Simulation summary

Task: estimate the HSE06 hybrid DFT result for BiAlAg₂O₄ (#10).
Answer: average nearest-neighbor distance at the 6-coordinate Bi site 2.336 Å